Calculated properties

When NbSiAs in #129 is calculated with HSE06 with spin–orbit coupling, the undoped thermopower at 300 K with ∇T along a is 10 uV/K, the undoped thermopower at 600 K with ∇T along a is 2 uV/K, the undoped thermopower at 900 K with ∇T along a is -2 uV/K, the intrinsic Seebeck coefficient along the c axis at 300 K is -18 uV/K, the intrinsic Seebeck coefficient along the c axis at 600 K is -40 uV/K and the intrinsic Seebeck coefficient along the c axis at 900 K is -50 uV/K.